First-principles data

r2SCANh run on MgSO4 [Cmcm] finished: calculated E_gap = 7.62 eV
HSE06 run on Te2O3F2 [P-1], C on O's site, site 2i at 0.01 0.87 0.7 (remark: further charges may be stable) finished: (4+/2+) level relative to the valence band maximum = 1.64 eV, (4+/2+) level's depth below the conduction band minimum = 3.02 eV, (2+/2-) level relative to the valence band maximum = 2.75 eV, (2+/2-) level's depth below the conduction band minimum = 1.91 eV
r2SCAN with HSE06 band edges run on MgCN2 [P63/mmc], phosphorus replacing nitrogen (P_N), at the chemical potential limit most favorable to the defect (remark: further charges may be stable) finished: formation energy in the +1 charge state with the Fermi level at the valence band maximum = 3.26 eV, formation energy in the 0 charge state with the Fermi level at the valence band maximum = 4.37 eV
r²SCAN run on intermetallic Ti4RuZn3 [P4/mmm] finished: mean atomic volume = 15.0 A^3/atom
r²SCAN run on yttrium platinum sulfide (Y2Pt2S7) [Fd-3m] finished: Pugh ratio (K/G) = 2.14, longitudinal wave speed cL = 5.50 km s⁻¹, transverse acoustic velocity = 2.95 km s⁻¹, average sound velocity = 3.29 km s⁻¹, T_Debye = 358 K, minimum phonon thermal conductivity = 0.85 W/mK
r2SCAN with spin–orbit coupling run on cubic Rb2Se, electrons in the conduction band finished: S (300 K, doping 1e+18 cm⁻³) = -353 μV/K, S (300 K, doping 1e+19 cm⁻³) = -168 μV/K, S (300 K, doping 1e+20 cm⁻³) = -47 μV/K
r2SCAN with spin–orbit coupling run on GeAs4Te7 [P-3m1] (remark: The undoped crystal's own electrons and holes change the coefficient by 10 μV/K or more up to 10¹⁸ per cm³ at 300 K, up to 10¹⁹ at 600 K and up to 10²⁰ at 900 K, and the second set's often at heavier doping and lower temperature too. Those values, of which some even have their sign reversed, hang on the gap, and on giving electrons and holes the same relaxation time. r2SCAN usually makes a gap too narrow) finished: intrinsic electrical conductivity in the a direction divided by the relaxation time at room temperature = 0.18 ×10¹⁸ per Ω m s, intrinsic electrical conductivity in the a direction divided by the relaxation time at 600 K = 1.8 ×10¹⁸ per Ω m s
PET-OMAD-S+D3(BJ) (machine-learned potential) run on yttrium lutetium oxide (YLuO3) [Pnma], biaxial ε∥ = +3%, (001) plane finished: strain energy = 16.34 meV per atom, average in-plane stress (σxx + σyy)/2 (tensile > 0) = 6.276 GPa
r2SCAN with spin–orbit coupling run on RbThS2F [P21/m] finished: hole-band spin splitting = 0.00 meV, valence-band spin-splitting constant = 0.00 eV Å, magnitude of the conduction-band spin splitting = 0.00 meV, spin-splitting coefficient α for conduction electrons = 0.00 eV Å
r2SCAN+U run on sodium tungsten molybdenum oxide (Na2WMoO6) [P21/c] finished: me* (DOS) = 1.2 m0, effective density of states for electrons at room temperature = 3.4e+19 cm^-3, separation between the lowest conduction band and the next one of the same spin = 0.33 eV, hole mass = 2.5 m0, valence band DOS mass = 3.1 m0, valence band effective density of states Nv at room temperature = 1.4e+20 cm^-3
r²SCAN run on intermetallic Y2CoRhGa [Imm2] finished: volume dependence of the magnetic moment, ∂ln m/∂ln V = 2.11, bulk modulus (K) = 102 GPa
HSE06 with spin–orbit coupling run on AuSb2S2 [P21/m], hole carriers finished: S (900 K, doping 1e+18 cm⁻³) = 5 μV/K, S (900 K, doping 1e+19 cm⁻³) = 5 μV/K, S (900 K, doping 1e+20 cm⁻³) = 5 μV/K, S (900 K, doping 1e+21 cm⁻³) = 8 μV/K
r2SCAN+rVV10 run on ScMo2S4Cl3 [P312] finished: ρ_calc = 3.57 g/cm^3, energy relative to competing phases = 14 meV per atom, cohesive energy (E_coh) = 4.83 eV per atom
vdW-DF-C09 run on thallium lithium copper bromide (TlLiCu2Br4) [I222] finished: calculated E_gap = 2.04 eV
r2SCAN with HSE06 band edges run on NiTa on amorphous ZrO2 (remark: a learned potential made the glass; doubtful) finished: hole injection barrier = 3.93 eV
r2SCAN+U+rVV10 run on iron protactinium chloride (FePa6Cl15) [I4/mmm] finished: unsigned on-site spin magnetic moment (Fe, w/ SOC) = 1.62 μ_B